First-principles data

Calculations on tetragonal In₂TeS₄ (I4/m, #87) with r2SCAN, harmonic yield a ratio of the frequencies just above and just below the lowest phonon gap in r2SCAN (1 for a gapless spectrum) of 1.13, a zero-point energy EZP from r2SCAN phonons of 33.4 meV/atom and a lattice vibrational entropy (r2SCAN, T = 298 K) of 245.0 J/(mol K).

Calculations on hexagonal Ti₂Ge₂N (P6₃/mmc, #194) with r2SCAN, harmonic yield a ratio of the frequencies just above and just below the lowest phonon gap in r2SCAN (1 for a gapless spectrum) of 1.34, a zero-point energy EZP from r2SCAN phonons of 49.7 meV/atom and a lattice vibrational entropy (r2SCAN, T = 298 K) of 129.0 J/(mol K).

With r2SCAN, harmonic, we obtain for hexagonal Ta₃AlB₈ (P6/mmm, #191) a ratio of the frequencies just above and just below the lowest phonon gap in r2SCAN (1 for a gapless spectrum) of 1.05, a zero-point energy EZP from r2SCAN phonons of 89.7 meV/atom and a lattice vibrational entropy (r2SCAN, T = 298 K) of 175 J/(mol K).

Calculations on orthorhombic sodium metatantalate (NaTaO3) (Pnma, #62) (element: Na) with r2SCAN, harmonic yield a ratio of the frequencies just above and just below the lowest phonon gap in r2SCAN (1 for a gapless spectrum) of 1.09, a zero-point energy EZP from r2SCAN phonons of 60.6 meV/atom, a lattice vibrational entropy (r2SCAN, T = 298 K) of 110.0 J/(mol K), a Na phonon band center from r2SCAN of 176 cm⁻¹, a mean force constant of Na (r2SCAN) of 46 N/m and a square root of the one-axis MSD of sodium atoms at 0 K calculated with the r²SCAN functional of 0.0674 angstrom.